Computed values

Compound	Symmetry	Functional	Remark	Result
Fe3Mn2Ni3Pt2	P4mm	DFT (r2SCAN)	not the ground state	unit cell volume 128.5 Å³; number of atoms in the cell 10
Bi3CsHf3Sn2	P6/mmm	r2SCAN+rVV10	-	unit cell volume 543.4 Å³; number of formula units Z 2
MoN2V	R-3m	PET-OMAD-S (machine-learned potential)	-	volume of the unit cell (hexagonal axes, Z = 3) 109.9 Å³
TiNbMo5	Fmm2	DFT (r2SCAN)	-	conventional cell volume 447.3 Å³; number of atoms in the cell 28; volume per atom 15.97 Å³